Calculated properties

## orthorhombic germanium monosulfide (Imm2)
r2SCAN+rVV10 results
average Bader charge of Ge: 0.86 e
average Bader charge of S: -0.86 e

## Ba3SrGe2Se8 (Pm)
GGA-PBEsol results
hole effective mass (harmonic mean over directions): 0.370 m0
highest Gamma-point phonon wavenumber of the calculated cell: 289.0 cm⁻¹

## rhombohedral Pd8AuSn6 (R-3)
r²SCAN results
distance between the nearest palladium and tin atoms: 2.65 angstrom
distance between the nearest palladium and gold atoms: 2.75 angstrom
minimum Pd–Pd interatomic distance: 2.84 angstrom

## orthorhombic AlB2N3 (Imm2)
GGA-PBEsol results
lowest ω_opt(Γ) (< 0 if imaginary): 349.9 cm⁻¹
average κL at 300 K: 151.8 W/(m·K)
average lattice thermal conductivity of the isotopically pure crystal at 300 K: 161.0 W/(m·K)

## orthorhombic FeIrPt2 (Cmmm)
r²SCAN results
magnetisation μ0M: 0.88 T
spin polarization at the Fermi level: -14 %

## rhombohedral LiPd2 (R-3m)
rev-vdW-DF2 results
ΔEf: -0.27 eV atom⁻¹

## tetragonal Mn2FeAlC (P4/mmm)
r²SCAN results
DOS at EF: 0.32 per eV per atom

## Sm3ReO7 (Amm2)
r²SCAN results
CBM effective mass: 5.90 m0